{"formula": "stannite copper cadmium germanium sulfide", "xc": "DFT-r2SCAN", "axial strain ε_a (%) at a volume strain of 1%": 0.30, "Δc/c (%) per 1% ΔV/V": 0.41}
{"formula": "Cd3O2S", "sg": "Cc", "xc": "DFT-r2SCAN", "axial strain ε_a (%) at a volume strain of 1%": 0.36, "Δb/b (%) per 1% ΔV/V": 0.27, "Δc/c (%) per 1% ΔV/V": 0.40}
{"formula": "TiGeSi", "sg": "Cmcm, #63", "xc": "DFT-r2SCAN", "axial strain ε_a (%) at a volume strain of 1%": 0.25, "Δb/b (%) per 1% ΔV/V": 0.54, "Δc/c (%) per 1% ΔV/V": 0.21}
{"formula": "ThRh2Si2", "sg": "I4/mmm", "xc": "DFT-r2SCAN", "axial strain ε_a (%) at a volume strain of 1%": 0.33, "Δc/c (%) per 1% ΔV/V": 0.33}
{"formula": "MgCd2O3", "sg": "Cc, #9", "xc": "DFT-r2SCAN", "axial strain ε_a (%) at a volume strain of 1%": 0.38, "Δb/b (%) per 1% ΔV/V": 0.25, "Δc/c (%) per 1% ΔV/V": 0.42}
{"formula": "Pt2Te3", "sg": "R-3m, #166", "xc": "r2SCAN+rVV10", "axial strain ε_a (%) at a volume strain of 1%": 0.10, "Δc/c (%) per 1% ΔV/V": 0.80}
{"formula": "Sc3Ni2Si3", "sg": "Cmcm, #63", "xc": "DFT-r2SCAN", "axial strain ε_a (%) at a volume strain of 1%": 0.29, "Δb/b (%) per 1% ΔV/V": 0.36, "Δc/c (%) per 1% ΔV/V": 0.35}
{"formula": "BiCuO2", "sg": "P2_1/m, #11", "xc": "r2SCAN+rVV10", "axial strain ε_a (%) at a volume strain of 1%": 0.22, "Δb/b (%) per 1% ΔV/V": 0.16, "Δc/c (%) per 1% ΔV/V": 0.41}
{"formula": "BeS (beryllium monosulfide)", "sg": "P6_3mc, #186", "xc": "DFT-r2SCAN", "axial strain ε_a (%) at a volume strain of 1%": 0.34, "Δc/c (%) per 1% ΔV/V": 0.33}
{"formula": "low-temperature phase manganese bismuthide", "sg": "P6_3/mmc, #194", "xc": "DFT-r2SCAN", "axial strain ε_a (%) at a volume strain of 1%": 0.22, "Δc/c (%) per 1% ΔV/V": 0.55}
{"formula": "C3H5LiO2 (lithium propanoate)", "sg": "P2_1/c, #14", "xc": "r2SCAN+rVV10", "axial strain ε_a (%) at a volume strain of 1%": 0.33, "Δb/b (%) per 1% ΔV/V": 0.15, "Δc/c (%) per 1% ΔV/V": 0.52}
{"formula": "Cu2ZnSnSe2S2", "sg": "Fmm2, #42", "xc": "DFT-r2SCAN", "axial strain ε_a (%) at a volume strain of 1%": 0.36, "Δb/b (%) per 1% ΔV/V": 0.31, "Δc/c (%) per 1% ΔV/V": 0.33}
{"formula": "δ-AuSn", "xc": "DFT-r2SCAN", "axial strain ε_a (%) at a volume strain of 1%": 0.37, "Δc/c (%) per 1% ΔV/V": 0.26}